DFT results

Calculations on rhombohedral LaAuO2 (space group R-3m) with r2SCAN yield a lowest optical-branch frequency at the BZ center (negative for an imaginary mode) of 82.33 cm⁻¹, a one-third of the trace of the high-frequency dielectric tensor of 4.750, an isotropically averaged refractive index n(λ → ∞) of 2.179 and an optical anisotropy Δn (ne − no) of -0.020. With PBEsol, we obtain for LiMoOsAl (space group F-43m) (+2.4% biaxial strain in the (001) plane, other dimensions held) a lowest optical-branch frequency at the BZ center (negative for an imaginary mode) of 165.0 cm⁻¹. With PBEsol, we obtain for orthorhombic Ag3PS4 (silver thiophosphate) (space group Pmn21) ((001) biaxial strain, ε = +1%) a lowest optical-branch frequency at the BZ center (negative for an imaginary mode) of 25.37 cm⁻¹. Calculations on tetragonal ordered NaBa0.5Sr0.5P (space group P-4m2) with N12 yield a lowest optical-branch frequency at the BZ center (negative for an imaginary mode) of 58.29 cm⁻¹, a one-third of the trace of the high-frequency dielectric tensor of 6.295 and an isotropically averaged refractive index n(λ → ∞) of 2.509. Calculations on rhombohedral ordered AlSe0.5S0.5 (space group R3m) with PBEsol yield a lowest optical-branch frequency at the BZ center (negative for an imaginary mode) of 71.57 cm⁻¹. Calculations on tetragonal ZrCuAg2 (space group I4/mmm) with HSE06 yield a lowest optical-branch frequency at the BZ center (negative for an imaginary mode) of 110.9 cm⁻¹. Calculations on tetragonal Ti4FeCo3 (space group P4/mmm) with SevenNet-0 (machine-learned potential) yield a lowest optical-branch frequency at the BZ center (negative for an imaginary mode) of 72.86 cm⁻¹. Calculations on tetragonal ordered ZnSn0.5Si0.5N2 (space group I-4) with LDA yield a lowest optical-branch frequency at the BZ center (negative for an imaginary mode) of 164.1 cm⁻¹. Calculations on monoclinic RuMnTe4 (space group P2/m) with r2SCAN+rVV10 yield a lowest optical-branch frequency at the BZ center (negative for an imaginary mode) of 48.27 cm⁻¹. With PET-MAD-S 1.6 (machine-learned potential), we obtain for KLiBe2P2 (space group P-3m1) a lowest optical-branch frequency at the BZ center (negative for an imaginary mode) of 112.7 cm⁻¹, an average lattice thermal conductivity at room temperature of 9.015 W/(m K), a lattice contribution to the thermal conductivity normal to the c axis at room temperature of 12.17 W/(m K), a c-axis phonon thermal conductivity κph at room temperature of 2.713 W/(m K) and a lattice thermal conductivity (κxx + κyy + κzz)/3 at room temperature with one isotope per element of 9.163 W/(m K). With HSE06, we obtain for cubic Li3Ga (space group Fm-3m) ((110) biaxial strain, ε = -1.2%) a lowest optical-branch frequency at the BZ center (negative for an imaginary mode) of 206.1 cm⁻¹. Calculations on akimotoite (magnesium metasilicate) (space group R-3) (applied [11-20]–[0001] shear of +6.75%) with r2SCAN yield a lowest optical-branch frequency at the BZ center (negative for an imaginary mode) of 270.7 cm⁻¹.